{"formula": "NiPtCo", "sg": "P3m1, No. 156", "xc": "PBE", "volume of the unit cell [Å³]": 38.56, "number of atoms in the cell": 3}
{"formula": "Zr₂Hf₂C₃O", "sg": "R-3m, No. 166", "xc": "PBEsol", "volume of the unit cell (hexagonal axes, Z = 3) [Å³]": 295.4}
{"formula": "Sn₂TiSe₄", "sg": "Pbam, No. 55", "xc": "r2SCAN+rVV10", "volume of the unit cell (Z = 2) [Å³]": 373.9}
{"formula": "Na2PtSi2", "sg": "P-3m1", "xc": "WC", "volume of the unit cell (Z = 1) [Å³]": 144.0}
{"formula": "SnZnSe", "sg": "P3m1, No. 156", "xc": "r2SCAN+SOC", "volume of the unit cell [Å³]": 67.42, "number of formula units Z": 1}
{"formula": "K2TiF5", "sg": "Immm", "xc": "SevenNet-0 (machine-learned potential)", "volume of the unit cell [Å³]": 284.1, "number of formula units Z": 2}
{"formula": "HgInBr4", "sg": "P-1", "xc": "r2SCAN+D3(BJ)", "volume of the unit cell [Å³]": 398.0, "number of formula units Z": 2}
{"formula": "RhCdTlI₆", "sg": "P312, No. 149", "xc": "WC", "volume of the unit cell [Å³]": 337.0, "number of atoms in the cell": 9, "volume per atom [Å³]": 37.45}
{"formula": "cubic K₃Sb", "xc": "LDA", "volume of the unit cell (16 atoms) [Å³]": 549.3}
{"formula": "Pt₂Zr₃LiN", "sg": "Fd-3m, No. 227", "xc": "r²SCAN", "volume of the unit cell (112 atoms) [Å³]": 1753}
{"formula": "CaSi7N10", "sg": "Pc", "xc": "r²SCAN", "volume of the unit cell (36 atoms) [Å³]": 425.5, "volume per atom [Å³]": 11.82}
{"formula": "Zr₂PbCaO₆", "sg": "Pmm2, No. 25", "xc": "r²SCAN", "volume of the unit cell (Z = 1) [Å³]": 144.0}